Simulation summary

| crystal | space group | case | functional | adsorption energy of whole H2O in RPBE [eV] |
|---|---|---|---|---|
| Ti4MoC5 | I4/m | (001) surface | RPBE | -0.25 |